Formula	Space group	Theory	Net moment [μB per formula unit]
CsRhHgAs	P4/nmm	r2SCAN meta-GGA	0.00
ζ-Mn2N	Pbcn	r2SCAN meta-GGA	0.00